{"compound": "CuScS2", "space_group": "P3m1", "method": "r2SCAN", "mean Bader charge on copper atoms [e]": 0.55, "mean Bader charge on scandium atoms [e]": 1.84, "mean Bader charge on sulfur atoms [e]": -1.19}
{"compound": "CsEuS2", "space_group": "P6_3/mmc", "method": "HSE06", "remark": "doubtful: it includes the strain energy of another functional's geometry", "ΔEf [eV per atom]": -1.7}
{"compound": "Rb2P5N", "space_group": "Fmmm", "method": "r2SCAN", "ΔEf [eV per atom]": 0.0}
{"compound": "LaSc2In3", "space_group": "P4/mmm", "method": "vdW-DF3-opt1", "mean atomic volume [A^3/atom]": 24}
{"compound": "Sr4As", "space_group": "Pm-3m", "method": "r2SCAN", "ΔEf [eV per atom]": -0.6}
{"compound": "ScCuP2", "space_group": "Fmm2", "method": "r2SCAN", "ρ [g cm⁻³]": 4.67}
{"compound": "Sc4TeSe2", "space_group": "Cmcm", "method": "r2SCAN", "real permittivity ε′ at 633 nm": -3.8, "ε2 at 633 nm": 13}
{"compound": "La4CoBi", "space_group": "C2/m", "method": "r2SCAN", "unscreened plasma frequency [eV]": 2.17, "Fermi velocity vF (rms) [×10⁵ m/s]": 2.46, "product of electrical resistivity ρ and carrier mean free path λ [×10⁻¹⁶ Ω m²]": 27.8, "lowest plasma frequency ωp [eV]": 1.48, "maximum Drude plasma frequency [eV]": 2.46, "resistivity × MFP along the best axis [×10⁻¹⁶ Ω m²]": 22.0}
{"compound": "C17H19NO2", "space_group": "Cc", "method": "r2SCAN+rVV10", "ΔEf [eV per atom]": -0.1}
{"compound": "Co2Al3", "space_group": "I4/mmm", "system": "neutral Al monovacancy (V_Al) (next to 9 Al and 5 Co), 25-atom cell", "method": "r2SCAN", "mean outward NN displacement Δr around the defect [angstrom]": -0.027, "maximum host-atom displacement [angstrom]": 0.142}
{"compound": "Rb2Ag4S3", "space_group": "C2/m", "system": "Rb vacancy, site 4i at 0.17 0 0.34", "method": "HSE06", "ε(0/1-) − Ev [eV]": 0.03, "Ec − ε(0/1-) [eV]": 0.91}
{"compound": "ZrTaV2Ge2", "space_group": "P4mm", "method": "PBEsol", "DOS near EF (about ±0.4 eV) [states/eV per atom]": 0.493, "highest Γ-point phonon frequency of the simulation cell [cm^-1]": 332.4}
{"compound": "Ba3NiRu2O9", "space_group": "P63/mmc", "method": "r2SCAN+U", "Ru–O nearest-neighbor distance [angstrom]": 1.90, "Ni–O nearest-neighbor distance [angstrom]": 2.07, "Ba–O nearest-neighbor distance [angstrom]": 2.88}
{"compound": "KGaGeTe3", "space_group": "Cmcm", "method": "r2SCAN+rVV10", "main component Vzz of the EFG tensor at K [×10²¹ V/m²]": -0.27, "quadrupole asymmetry parameter for potassium": 0.24, "magnitude of e²qQ/h at the K site [MHz]": 0.389, "highest nuclear quadrupole resonance frequency of potassium [MHz]": 0.197, "main component Vzz of the EFG tensor at Ga [×10²¹ V/m²]": -4.91, "quadrupole asymmetry parameter for gallium": 0.42}
{"compound": "La4Cu4O4Se3S", "space_group": "P4mm", "method": "r2SCAN", "remark": "signs depend on the cell's orientation", "e15 coefficient [C/m2]": -0.08, "e31 coefficient [C/m2]": -0.03, "e33 coefficient [C/m2]": -0.07}
{"compound": "U2Mn3Si5", "space_group": "P4/mnc", "method": "r2SCAN", "average Bader volume of U [Å^3]": 19.9, "average Bader volume of Mn [Å^3]": 11.9, "average Bader volume of Si [Å^3]": 15.8}
{"compound": "Cu2TeSe3", "space_group": "Cc", "method": "r2SCAN + SOC", "remark": "The undoped crystal's own electrons and holes change the coefficient by 10 μV/K or more up to 10¹⁹ per cm³ at 600 K and up to 10²⁰ at 900 K, and the second set's often at heavier doping and lower temperature too. Those values hang on the gap, and on giving electrons and holes the same relaxation time. r2SCAN usually makes a gap too narrow. HSE06 gives these bands a gap of 0.97 eV", "undoped Seebeck coefficient along the third-best conducting direction at 300 K [μV K⁻¹]": -367, "undoped Seebeck coefficient along the third-best conducting direction at 600 K [μV K⁻¹]": -132, "undoped Seebeck coefficient along the third-best conducting direction at 900 K [μV K⁻¹]": -53}
{"compound": "Zn5In", "space_group": "P4/mmm", "method": "r2SCAN", "unscreened Drude plasma energy [eV]": 10.48, "lowest of the three principal unscreened plasma energies [eV]": 9.77, "lowest plasmon energy ħω_pl [eV]": 11.87, "plasmonic FOM (−Re ε/Im ε) at 633 nm": 1.4, "solar-weighted absorptance of an optically thick sample [%]": 10, "daylight transmission at 10 nm thickness [%]": 13}
{"compound": "MgRh2ZnGa2", "space_group": "P-3m1", "method": "PBEsol", "bulk elastic modulus [GPa]": 140}
{"compound": "Na2AsInTe4", "space_group": "P2/m", "method": "PBEsol", "ΔEf [eV per atom]": -0.4}
{"compound": "Cs3K2AgBi2", "space_group": "R-3m", "method": "r2SCAN+rVV10", "E_hull [meV per atom]": 0.0, "E_coh [eV per atom]": 2.06, "ρ [g cm⁻³]": 4.93, "formation energy per atom including spin-orbit coupling [eV per atom]": -0.493}
{"compound": "Zn2SnTe2Se2", "space_group": "P2", "system": "at 6 GPa", "method": "PET-MAD-S 1.6 (machine-learned potential)", "frequency of the lowest Γ-point optical mode (negative values denote imaginary frequencies) [cm^-1]": 48.38}
{"compound": "CsNiFeF6", "space_group": "Imma", "method": "r2SCAN+U", "m*h,a [mₑ]": 1.1, "mh* along b [mₑ]": 19, "hole effective mass along c [mₑ]": 48}
{"compound": "Cs8Au4HCl3", "space_group": "R-3m", "method": "r2SCAN+rVV10", "mean atomic volume [A^3/atom]": 42}
{"compound": "LiNi2P2", "space_group": "I4/mmm", "system": "+4.5% biaxial strain in the (001) plane, other dimensions held", "method": "PBEsol+DMFT", "calculated band-gap energy [eV]": 0.0}
{"compound": "Ba2SrSc2O6", "space_group": "I4/mmm", "method": "r2SCAN + SOC", "SOC-induced valence-band spin splitting [meV]": 0.00, "valence-band spin-splitting strength αv [eV Å]": 0.00, "CB spin splitting [meV]": 0.00, "spin-splitting parameter α of the conduction band [eV Å]": 0.00}
{"compound": "Ag2PbMgF6", "space_group": "P2_1/c", "method": "r2SCAN", "mean atomic volume [A^3/atom]": 14}
{"compound": "Mg3Hf2Ni2", "space_group": "Cmmm", "method": "r2SCAN", "imaginary dielectric function ε2 (interband only) at 0.5 eV": 66, "imaginary dielectric function ε2 (interband only) at 0.75 eV": 39, "imaginary dielectric function ε2 (interband only) at 1 eV": 48, "imaginary dielectric function ε2 (interband only) at 1.25 eV": 45, "imaginary dielectric function ε2 (interband only) at 1.5 eV": 26, "imaginary dielectric function ε2 (interband only) at 2 eV": 20}
{"compound": "InSbF6", "space_group": "R-3", "method": "SevenNet-l3i5 (machine-learned potential)", "single-crystal elastic constant C44 [GPa]": 5.31, "ν (Hill average)": 0.324, "longitudinal sound velocity vl (polycrystalline) [km/s]": 2.280, "polycrystalline transverse sound velocity [km/s]": 1.163, "ΘD (elastic) [K]": 150.2}
{"compound": "diaboleite (Pb2Cu(OH)4Cl2)", "method": "r2SCAN+rVV10", "bulk-to-shear modulus ratio": 2.29, "compressional wave velocity [km/s]": 3.43, "transverse sound velocity [km/s]": 1.80, "mean sound speed [km/s]": 2.01, "Debye temperature θD [K]": 247, "minimum lattice thermal conductivity [W m⁻¹ K⁻¹]": 0.66}
{"compound": "Y8NiAu2", "space_group": "C2/m", "method": "r2SCAN", "mean atomic volume [A^3/atom]": 27}
{"compound": "BiVO4", "space_group": "Pnna", "method": "HSE06", "calculated minimum vertical gap between the valence and conduction bands [eV]": 3.54, "calculated band-gap energy (incl. SOC) [eV]": 3.24, "calculated minimum direct band gap with spin-orbit coupling [eV]": 3.43}